First-principles data

Compound	Method	Remark	Mass density [g/cm^3]
Hf₁₉.₆Ta₇.₃Al₆.₃O₆₆.₈ glass	r2SCAN+rVV10	a learned potential made the glass	8.29